SrRh (Cmcm, orthorhombic)
functional: DFT-r2SCAN
cell volume: 220.6 Å³
number of atoms in the cell: 8
volume per atom: 27.58 Å³

BaRh2Sn (R-3m)
functional: DFT-PBEsol
unit cell volume (hexagonal axes): 295.0 Å³
number of formula units Z: 3

Sc$_{5}$Zn$_{4}$Al (P4/mmm, tetragonal)
functional: DFT-HSE06
cell volume V (10 atoms): 189.4 Å³

tin telluride (SnTe) (P6$_{3}$/mmc, hexagonal)
functional: DFT-r2SCAN
volume of the conventional unit cell: 162.1 Å³
number of atoms in the cell: 4

copper(I) sulfide (Cu$_{2}$S) (Pn$\bar{3}$m, cubic)
functional: DFT-PBEsol
cell volume V: 117.2 Å³
number of formula units Z: 2
volume per atom: 19.53 Å³

La$_{3}$Rh$_{2}$Pd$_{2}$Sn$_{4}$ (Immm, orthorhombic)
functional: DFT-r2SCAN
unit cell volume: 531.5 Å³
number of formula units Z: 2

RbBiHf$_{2}$O$_{6}$ (Amm2, orthorhombic)
functional: HSEsol
volume of the unit cell: 280.0 Å³
number of atoms in the cell: 20
volume per atom: 14.00 Å³

CsHg$_{4}$P$_{3}$ (Amm2, orthorhombic)
functional: DFT-r2SCAN
cell volume V: 484.2 Å³
number of formula units Z: 2
volume per atom: 30.26 Å³

Li$_{2}$HfAs$_{2}$ (P$\bar{3}$m1, trigonal)
functional: DFT-r2SCAN
volume of the unit cell (5 atoms): 91.75 Å³

Na$_{2}$Sc$_{2}$S$_{3}$Te (C2, monoclinic)
functional: DFT-PBEsol
unit cell volume: 421.4 Å³
number of atoms in the cell: 16

zinc blende SiGe
functional: DFT-r2SCAN
conventional cell volume (8 atoms): 171.7 Å³

Co$_{3}$In$_{2}$S$_{2}$ (R$\bar{3}$m, rhombohedral)
functional: DFT-PBE
cell volume V (hexagonal axes, 21 atoms): 335.6 Å³

Sn$_{2}$Ge$_{6}$SeS$_{3}$Te$_{4}$ (Pm, monoclinic)
functional: DFT-PBEsol
unit-cell volume: 385.9 Å³
number of atoms in the cell: 16

brucite Mg(OH)2 (P-3m1)
functional: DFT-r2SCAN
volume of the conventional unit cell (5 atoms): 40.05 Å³

SrLa$_{2}$Se$_{4}$ (I$\bar{4}$2d, tetragonal)
functional: r2SCAN+rVV10
unit-cell volume: 759.6 Å³
number of atoms in the cell: 28

FeIr3 (Pm-3m)
functional: vdW-DF-cx
remark: not the ground state
volume of the conventional unit cell: 54.26 Å³
number of formula units Z: 1
volume per atom: 13.56 Å³

Ru$_{3}$Pd$_{2}$Ge$_{2}$Si$_{3}$ (Cmmm, orthorhombic)
functional: DFT-PBEsol
volume of the unit cell: 267.6 Å³
number of atoms in the cell: 20
volume per atom: 13.38 Å³

AgCo4 (I4/m)
functional: PET-OMat-S (machine-learned potential)
volume of the unit cell (Z = 2): 122.6 Å³

In2AsSb (Aem2)
functional: MACE-MPA-0 (machine-learned potential)
volume of the conventional unit cell (32 atoms): 1050 Å³

Pd$_{2}$CuAl$_{3}$ (P$\bar{3}$m1, trigonal)
functional: rSCAN
volume of the conventional unit cell (Z = 1): 82.84 Å³

Ru2SiO6 (P42/mnm)
functional: DFT-r2SCAN
volume of the unit cell (Z = 2): 172.6 Å³
volume per atom: 9.590 Å³

Pd$_{3}$Si (C2/m, monoclinic)
functional: PET-MAD-S 1.6 (machine-learned potential)
volume of the unit cell (Z = 4): 231.1 Å³

B2 LaHg
functional: PET-OMAD-S (machine-learned potential)
unit cell volume: 56.49 Å³
number of formula units Z: 1
volume per atom: 28.24 Å³

Cs$_{6}$Pd$_{2}$Pt (P$\bar{6}$, hexagonal)
functional: DFT-PBE
volume of the unit cell (Z = 1): 401.0 Å³
volume per atom: 44.56 Å³